CsSbH2Cl8 [P-1] by r²SCAN+rVV10 → stiffness matrix element C44 9.6 GPa, stiffness matrix element C55 5.9 GPa, stiffness matrix element C66 6.0 GPa, stiffness matrix element C14 1.5 GPa, stiffness matrix element C15 1.7 GPa, stiffness matrix element C16 0.7 GPa
PdGe3Te4 [Imm2] by r²SCAN+rVV10 → imaginary dielectric function ε2 (interband only) at 3 eV 13, imaginary dielectric function ε2 (interband only) at 5 eV 3.4
Rb2WF7 [C2/c] by r²SCAN+U → distance to the convex hull 18 meV per atom, mass density 4.77 g/cm^3
Mg5PtZn4 [P4/mmm] by r2SCAN → imaginary dielectric function ε2 (interband only) at 0.5 eV 152, imaginary dielectric function ε2 (interband only) at 0.75 eV 107, imaginary dielectric function ε2 (interband only) at 1 eV 68, imaginary dielectric function ε2 (interband only) at 1.25 eV 36, imaginary dielectric function ε2 (interband only) at 1.5 eV 28, imaginary dielectric function ε2 (interband only) at 2 eV 11